compound; space group; theory; result
YPt2Al2; I4/mmm; DFT (r2SCAN); "energy above hull 4 meV/atom; cohesive energy 5.75 eV/atom; states at Fermi level 0.50 per eV per atom; unenhanced Sommerfeld coefficient 5.90 mJ/(mol K²); density 9.60 g/cm³; formation energy with spin-orbit coupling -1.199 eV/atom"
Pb2U3S8; C2/m; r²SCAN+rVV10; "energy above hull 104 meV/atom; cohesive energy 5.12 eV/atom; states at Fermi level 0.34 per eV per atom; unenhanced Sommerfeld coefficient 10.5 mJ/(mol K²); density 6.21 g/cm³; formation energy with spin-orbit coupling -1.324 eV/atom"
ScPt2Ga7; I4/mmm; DFT (r2SCAN); "energy above hull 0.0 meV/atom; cohesive energy 4.13 eV/atom; states at Fermi level 0.24 per eV per atom; unenhanced Sommerfeld coefficient 5.6 mJ/(mol K²); density 8.88 g/cm³; formation energy with spin-orbit coupling -0.601 eV/atom"
V2CrPd8; C2/m; DFT (r2SCAN); "energy above hull 19 meV/atom; cohesive energy 4.37 eV/atom; states at Fermi level 0.67 per eV per atom; unenhanced Sommerfeld coefficient 17.5 mJ/(mol K²); density 10.36 g/cm³"
Fe3Ni4Ga; I4/mmm; DFT (r2SCAN); "energy above hull 24 meV/atom; cohesive energy 4.59 eV/atom; states at Fermi level 0.50 per eV per atom; unenhanced Sommerfeld coefficient 9.52 mJ/(mol K²); density 8.58 g/cm³"
Sr3Bi2O; Pbam; r²SCAN+rVV10; "energy above hull 74 meV/atom; cohesive energy 3.93 eV/atom; states at Fermi level 0.05 per eV per atom; unenhanced Sommerfeld coefficient 0.72 mJ/(mol K²); density 6.35 g/cm³; formation energy with spin-orbit coupling -1.621 eV/atom"
MgRh2; P6_3/mmc; DFT (r2SCAN); "energy above hull 19 meV/atom; cohesive energy 4.51 eV/atom; states at Fermi level 0.65 per eV per atom; unenhanced Sommerfeld coefficient 4.59 mJ/(mol K²); density 8.12 g/cm³"
La2PdCu3Sb4; P-4m2; DFT (r2SCAN); "energy above hull 56 meV/atom; cohesive energy 4.07 eV/atom; states at Fermi level 0.21 per eV per atom; unenhanced Sommerfeld coefficient 4.9 mJ/(mol K²); density 7.96 g/cm³; formation energy with spin-orbit coupling -0.681 eV/atom"
Ta3Nb4Co6; R-3m; DFT (r2SCAN); "energy above hull 49 meV/atom; cohesive energy 6.10 eV/atom; states at Fermi level 1.00 per eV per atom; unenhanced Sommerfeld coefficient 30.7 mJ/(mol K²); density 11.36 g/cm³; formation energy with spin-orbit coupling -0.112 eV/atom"
ScPd2In7; I4/mmm; DFT (r2SCAN); "energy above hull 0.0 meV/atom; cohesive energy 3.36 eV/atom; states at Fermi level 0.30 per eV per atom; unenhanced Sommerfeld coefficient 7.1 mJ/(mol K²); density 7.98 g/cm³"
ScMgZr; P4/nmm; DFT (r2SCAN); "energy above hull 40 meV/atom; cohesive energy 3.81 eV/atom; states at Fermi level 0.94 per eV per atom; unenhanced Sommerfeld coefficient 6.63 mJ/(mol K²); density 3.79 g/cm³"
MgTi2Pt9; P4/mmm; DFT (r2SCAN); "energy above hull 0.0 meV/atom; cohesive energy 6.05 eV/atom; states at Fermi level 0.55 per eV per atom; unenhanced Sommerfeld coefficient 15.5 mJ/(mol K²); density 17.23 g/cm³; formation energy with spin-orbit coupling -0.844 eV/atom"
Ni2AuGa; P4/mmm; DFT (r2SCAN); "energy above hull 61 meV/atom; cohesive energy 4.08 eV/atom; states at Fermi level 0.33 per eV per atom; unenhanced Sommerfeld coefficient 3.08 mJ/(mol K²); density 12.34 g/cm³; formation energy with spin-orbit coupling -0.207 eV/atom"
Au2CuSi; Imm2; DFT (r2SCAN); "energy above hull 55 meV/atom; cohesive energy 3.83 eV/atom; states at Fermi level 0.26 per eV per atom; unenhanced Sommerfeld coefficient 2.44 mJ/(mol K²); density 12.14 g/cm³; formation energy with spin-orbit coupling 0.004 eV/atom"
Na3PaU2Te6; C2/m; r²SCAN+rVV10; "energy above hull 8 meV/atom; cohesive energy 4.23 eV/atom; states at Fermi level 0.27 per eV per atom; unenhanced Sommerfeld coefficient 7.6 mJ/(mol K²); density 6.69 g/cm³; formation energy with spin-orbit coupling -1.103 eV/atom"
Pd5Cu2Au5; C2/m; DFT (r2SCAN); "energy above hull 25 meV/atom; cohesive energy 3.89 eV/atom; states at Fermi level 0.41 per eV per atom; unenhanced Sommerfeld coefficient 11.6 mJ/(mol K²); density 14.7 g/cm³; formation energy with spin-orbit coupling -0.113 eV/atom"